DFT results

V(110) coating on HfO2(111) (baddeleyite structure) by r²SCAN+rVV10 (remark: this method failed a lab check: a work of adhesion's change between two substrates) => W_sep 2.39 J/m2, work of adhesion (capped at twice the metal surface energy) 2.39 J/m2, contact angle (CA) 101 degrees
LiTl(100)/In6S7(001) interface by r²SCAN+rVV10 (remark: this method failed a lab check: work of separation) => W_sep 1.44 J/m2
P6322 Ni3N(0001) on Fm-3m Ir2P(111) by r²SCAN+rVV10 => W_sep 3.77 J/m2, shortest film–substrate distance 2.34 Å, Φ(Ni3N) − Φ(Ir2P) 0.300 eV
La2Si2O7(001)/AlInP2(001) [zincblende (100)] interface, lattice match 3 by r²SCAN+rVV10 => W_sep 0.794 J/m2, shortest film–substrate distance 2.16 Å
RbI(110)/RbHoSe2(10-14) interface by r²SCAN+rVV10 => W_sep 0.271 J/m2, shortest film–substrate distance 3.27 Å, interface dipole barrier -0.100 eV
Ir4Si5(100)/RbSmO2(0001) interface by r²SCAN+rVV10 (remark: this method failed a lab check: work of separation) => W_sep 0.50 J/m2
CaCrO4(100)/Ge(111) interface by r²SCAN+rVV10 => W_sep 0.87 J/m2, shortest film–substrate distance 1.88 Å, interface dipole barrier 0.53 eV
I4/mmm Ba2ZrO4(001) on R-3 CaSnF6(11-20) by r²SCAN+rVV10 => W_sep 0.58 J/m2, shortest film–substrate distance 2.16 Å, interface dipole barrier -0.95 eV